Compound & Symmetry & Method & Result \\
\hline
Sc2GaAlSe6 & R3 & DFT (PBEsol) & cell volume V (hexagonal axes) 681.5 Å³; number of formula units Z 3 \\
Hf$_{3}$SSe$_{9}$Zr$_{2}$ & P3m1 & r2SCAN+rVV10 & cell volume V 376.3 Å³; number of formula units Z 1 \\